Computed values

compound & symmetry & case & method & remark & Seebeck coefficient at 300 K (doping 1e+18 per cm³) [μV/K] & Seebeck coefficient at 300 K (doping 1e+19 per cm³) [μV/K] & Seebeck coefficient at 300 K (doping 1e+20 per cm³) [μV/K] & Seebeck coefficient at 300 K (doping 1e+21 per cm³) [μV/K] \\
\hline
tetragonal Cd$_2$SnSiAs$_4$ & I$\bar{4}$, tetragonal & mobile holes (h⁺) & r2SCAN+SOC & The undoped crystal's own electrons and holes change the coefficient by 10 μV/K or more up to 10¹⁸ per cm³ at 600 K and up to 10¹⁹ at 900 K, and the second set's often at heavier doping and lower temperature too. Those values hang on the gap, and on giving electrons and holes the same relaxation time. r2SCAN usually makes a gap too narrow. HSE06 gives these bands a gap of 0.89 eV & 451 & 268 & 129 & 47 \\